DFT results

* SrBi4O6Br2 (space group I4/mmm): rVV10 unit-cell volume 515.2 Å³, number of atoms in the cell 26, volume per atom 19.81 Å³